Simulation summary

formula; space group; functional; result
Rb3RhO4; I4/mmm; r2SCAN meta-GGA; "cell volume 313.9 Å³; number of formula units Z 2; volume per atom 19.62 Å³"
rhombohedral Sn5SSe3Te; R3m; SevenNet-l3i5 (machine-learned potential); "unit-cell volume (hexagonal axes) 854.2 Å³; number of atoms in the cell 30"